{"compound": "monoclinic Ba(IO3)2·H2O", "space_group": "C2/c", "method": "HSE06, corrected for spin-orbit coupling", "calculated band gap [eV]": 5.3}
{"compound": "tetragonal CoGaPt2", "space_group": "P4/mmm", "method": "DFT-r2SCAN", "largest magnetic moment from the spin density integrated over an atomic sphere [Bohr magnetons]": 2.10}